When tetragonal InBi$_{2}$O$_{4}$Br (#123) is calculated with DFT-HSE06, the volume is 16.8 Å³ per atom. We ran DFT-r2SCAN on tetragonal TcPt$_{3}$ (#139) and found that its volume is 15.0 Å³ per atom. When tetragonal LaNiAgGe$_{2}$ (#119) is calculated with DFT-r2SCAN, the volume is 19.1 Å³ per atom. We ran DFT-r2SCAN on Sr3Pt4Al4 (Cmcm) and found that its volume is 22.3 Å³ per atom. When monoclinic CaDyTiNbO$_{4}$N$_{2}$ (#7) is calculated with DFT-r2SCAN, the volume is 11.8 Å³ per atom. When Hf4CoAuP2 (Pm) is calculated with DFT-r2SCAN, the volume is 17.2 Å³ per atom. We ran r²SCAN+D4 on hexagonal CaCdOSe (#186) and found that its volume is 20.8 Å³ per atom. We ran DFT-r2SCAN on cubic Fe$_{8}$Co$_{7}$Cu (#221) and found that its volume is 11.5 Å³ per atom. When cubic MgNbCuNi (#216) is calculated with rMS-RPBEl, the volume is 14.4 Å³ per atom. When orthorhombic potassium tetrafluoroindate (#62) is calculated with DFT-r2SCAN, the volume is 16.9 Å³ per atom. When trigonal BaZn$_{2}$V$_{2}$O$_{8}$ (#147) is calculated with DFT-r2SCAN, the volume is 16.7 Å³ per atom. When SrMgInGe2 (I-4m2) is calculated with DFT-r2SCAN, the volume is 24.2 Å³ per atom.